Computed values

formula	symmetry	system	method	remark	result	expt.
Y2VO5	C2/c	Y vacancy migration, ion charge: 3, path: the easiest	r2SCAN+U on a learned potential's paths	-	migration barrier 1.63 eV	-
Ru3CoNi2Al6	I4/mmm	-	GGA-PBEsol	-	density of states within about 0.4 eV of the Fermi level 0.276 states/eV per atom	-
TiGeO4	Cmmm	-	PBEsol0	-	computed band gap 3.4 eV	-
Ba3SbBO3	P6_3/mmc	neutral point defect Va_{O}, O-rich limit	r2SCAN+rVV10	-	unrelaxed formation energy 6.69 eV; change of net moment 0.0 μB	-
Ta5Ge3	I4/mcm	-	r²SCAN	-	superconducting temperature at other mu star (0.10) 1.3 K; superconducting temperature at other mu star (0.16) 0.32 K	-
Rb2TaBr4Cl2	C2/m	-	r2SCAN+rVV10	-	sizes of spin moments (with spin-orbit coupling, Ta) 0.52 μB	-
Cs3RbTe2O8	P-3m1	-	r²SCAN	-	energy above hull 0.0 meV/atom; cohesive energy 3.68 eV/atom; density 4.44 g/cm³; formation energy with spin-orbit coupling -1.522 eV/atom	-
KH3Se2O6	Pbcn	after r2SCAN+rVV10 structural relaxation	evGW0	-	computed band gap 8.0 eV	optical gap = 4.88 eV (single crystal, 293 K, optical absorption edge)
MgV6O5F19	P1	-	r2SCAN+U+rVV10	-	computed least direct gap 0.41 eV	-
PbNb2O2F8	P-1	-	DSH	-	computed band gap 7.8 eV	-
YRu2CP	Cmcm	-	r²SCAN	-	formation energy -0.8 eV/atom	-
NiPd6Pt2	C2/m	-	r²SCAN	-	states at Fermi level with spin-orbit coupling 1.24 per eV per atom	-
RbNbV2O8	Pnma	-	r²SCAN	-	field gradient Vzz (Rb) 1.36 ×10²¹ V/m²; field gradient's asymmetry (Rb) 0.95; quadrupole coupling size (Rb) 4.40 MHz; highest NQR line (Rb) 2.51 MHz; field gradient Vzz (Nb) -2.00 ×10²¹ V/m²; field gradient's asymmetry (Nb) 0.37	-
anti-NiAs-type NbN	-	uniaxial strain ε = +0.75% along [1-100]	CHGNet 0.3.0 (machine-learned potential)	-	energy relative to the unstrained cell 0.183 meV/atom; uniaxial stress, positive in tension 0.690 GPa	-
FrAgNpSe3	Cmcm	-	r2SCAN+rVV10	-	energy above hull 0.0 meV/atom; density 7.28 g/cm³; formation energy with spin-orbit coupling -1.319 eV/atom	-
Y4Ag2In5	P2/m	-	r²SCAN	metallic, and in good metals electrons carry most of the heat	bulk over shear modulus 2.13; longitudinal sound speed 3.87 km/s; transverse sound speed 2.08 km/s; mean sound speed 2.32 km/s; Debye temperature 237 K; minimum lattice thermal conductivity 0.52 W/(m K)	-
ScIn2N3	P-3m1	-	PET-OMat-S+D3(BJ) (machine-learned potential)	-	lowest optical phonon at the zone centre (negative if imaginary) 107.5 cm⁻¹; mean lattice thermal conductivity at 300 K 9.614 W/(m K); lattice thermal conductivity across the c axis at 300 K 9.839 W/(m K); lattice thermal conductivity along the c axis at 300 K 9.164 W/(m K); mean lattice thermal conductivity at 300 K with a single isotope of each element 9.621 W/(m K)	-
FeCo7	Cmmm	-	rMS-RPBEl	-	magnetic moment 1.9 μB/atom	-
RbPu(SO4)2	P2/c	-	r2SCAN+U	-	computed least direct gap 1.84 eV; computed band gap with spin-orbit coupling 1.68 eV	-
Ta3As	I-4	-	r²SCAN	-	states at the Fermi level per eV per atom of its element (Ta 5d) 0.58; states at the Fermi level per eV per atom of its element (As 4s) 0.007; states at the Fermi level per eV per atom of its element (As 4p) 0.055	-
Nd2O2S	P-3m1	mobile electrons	r2SCAN+SOC	-	Seebeck coefficient at 300 K (doping 1e+18 per cm³) -498 μV/K; Seebeck coefficient at 300 K (doping 1e+19 per cm³) -302 μV/K; Seebeck coefficient at 300 K (doping 1e+20 per cm³) -127 μV/K; Seebeck coefficient at 300 K (doping 1e+21 per cm³) -33 μV/K	-
ordered BaZr0.5Ti0.5N2	P4mm	-	r²SCAN	-	bulk modulus 108 GPa	-
(10-11) YMgCu2 surface	P6_3/mmc	terminated by a half-occupied layer of Mg, with Y beneath	r²SCAN	-	surface energy 1.3 J/m2	-
ordered Cs0.5Rb1.5PtH2	Amm2	-	GGA-PBEsol	-	computed band gap 1.1 eV	-